| compound | theory | remark | Young's modulus of elasticity [GPa] | average bond distance [Å] | energy of formation [eV/atom] | hydrostatic stress (compression positive) [GPa] |
|---|---|---|---|---|---|---|
| amorphous Si0.392C0.486N0.122:H (26 at.% H, density 1.934 g/cm³) | r²SCAN+rVV10 | a learned potential made the glass | 104.365 | 1.840 | 0.017 | -3.143 |
| amorphous Si4N (density 2.373 g/cm³) | r²SCAN+rVV10 | a learned potential made the glass | 128.988 | 2.182 | -0.114 | -2.372 |